We ran MACE-MPA-0 (machine-learned potential) on lead(II) zirconate (Amm2) and found that its unit cell volume (Z = 2) is 152.6 Å³.
We ran PET-OMAD-S (machine-learned potential) on tetragonal potassium chlorostannate and found that its unit cell volume (Z = 2) is 495.8 Å³.
When TiSnSe4 (P21/m) is calculated with PBE+D3(BJ), the unit cell volume is 281.7 Å³, the number of atoms in the cell is 12 and the volume per atom is 23.47 Å³.
When Mo7CrN8 (P3m1) is calculated with rSCAN, the unit cell volume (Z = 1) is 157.0 Å³.
We ran MACE-MPA-0 (machine-learned potential) on Zr4Fe3RuCo16 (P-43m) and found that its unit cell volume is 311.4 Å³, its number of formula units Z is 1 and its volume per atom is 12.98 Å³.
We ran rev-vdW-DF2 on titanium trisulphide (P21/m) and found that its unit cell volume (Z = 2) is 146.7 Å³ and its volume per atom is 18.34 Å³.
We ran mBEEF on ScTiIr2 (Cmmm) and found that its unit cell volume (Z = 2) is 123.8 Å³.
When Ni8Ag2Cu2Sn3Sb (I4/mmm) is calculated with DFT (LDA), the unit cell volume (Z = 2) is 423.5 Å³.
We ran DFT (r2SCAN) on Zr2Mn5Sn3 (P4mm) and found that its unit cell volume is 190.3 Å³, its number of formula units Z is 1 and its volume per atom is 19.03 Å³.
When C18H8N4O2 (C2/m) is calculated with SevenNet-0+D3(BJ) (machine-learned potential), the unit cell volume (64 atoms) is 601.4 Å³.
When Mn2SnMoO7 (Cm) is calculated with DFT (LDA), the unit cell volume (22 atoms) is 293.8 Å³.
When Ba2H3NO6 (P-62m) is calculated with DFT-PBEsol, the unit cell volume is 154.5 Å³ and the number of formula units Z is 1.
We ran r²SCAN+D3(BJ) on SiGe3S8 (P1) and found that its unit cell volume is 287.1 Å³ and its number of atoms in the cell is 12.
We ran hybrid DFT (HSE06) on Pd10MgZn (C2/m) and found that its unit cell volume (24 atoms) is 358.3 Å³ and its volume per atom is 14.93 Å³.
We ran MACE-MPA-0 (machine-learned potential) on CdZnS2 (F-43m) and found that its unit cell volume is 1481 Å³ and its number of atoms in the cell is 64.
When NbHS2 (P63/mmc) is calculated with r²SCAN+D4, the unit cell volume is 123.0 Å³ and the number of formula units Z is 2.
When CuZnH2 (P4/mmm) is calculated with DFT-PBEsol, the unit cell volume is 33.53 Å³ and the number of atoms in the cell is 4.
When Pd2AgZn5 (I4/mmm) is calculated with DFT (r2SCAN), the unit cell volume is 230.7 Å³ and the number of atoms in the cell is 16.
When Nb4Pt4In3Ga (P-43m) is calculated with DFT-PBEsol, the unit cell volume is 232.6 Å³ and the number of atoms in the cell is 12.
When C30H24F6N8O8S2Zn (P-1) is calculated with r²SCAN+rVV10, the unit cell volume is 806.6 Å³, the number of atoms in the cell is 79 and the volume per atom is 10.21 Å³.
We ran r²SCAN+rVV10 on Sb(SeH)Se (Pnma) and found that its unit cell volume (Z = 4) is 366.6 Å³.
We ran SevenNet-0 (machine-learned potential) on LuNiGa5 (P4/mmm) and found that its unit cell volume (Z = 1) is 121.1 Å³.
When potassium pentafluoroantimonate (Cmcm) is calculated with DFT-PBE, the unit cell volume (Z = 4) is 614.1 Å³.
We ran PW91 on MgW2 (Fd-3m) and found that its unit cell volume is 440.7 Å³ and its number of atoms in the cell is 24.